First-principles data

With DFT-r2SCAN, we obtain for BaSi on Si(110), with segregated La an interfacial energy of 0.14 J m-2.

With DFT-r2SCAN, we obtain for Hf2Ga/6H-SiC (000-1) an interfacial energy of 0.79 J m-2.

Calculations on Ni3Si/Si (110), with Al segregation with DFT-r2SCAN yield an interfacial energy of 0.43 J m-2.

Calculations on MoB on SiGe(110) with DFT-r2SCAN yield an interfacial energy of 1.49 J m-2.

Calculations on Zr3Si2 on Si(001), with segregated Sc with DFT-r2SCAN yield an interfacial energy of 0.51 J m-2.

Calculations on TiAl2 on InGaAs2(001) with DFT-r2SCAN yield an interfacial energy of 0.74 J m-2.

Calculations on PtGe/Ge (111) with DFT-r2SCAN yield an interfacial energy of 0.686 J m-2.

Calculations on TiIr3/4H-SiC (0001) with DFT-r2SCAN yield an interfacial energy of 1.19 J m-2.